We ran r²SCAN+DMFT at 600 K with J = 1.2 eV and a fixed double counting, paramagnetic, with an assumed rate for phonons on MnTi [Pm-3m] (j: 1.2, double counting: fixed, bands: r2scan, kelvin: 600) (remark: with mostly assumed scattering) and found that its paramagnet's resistivity at 600 K by DMFT is 41 μΩ cm.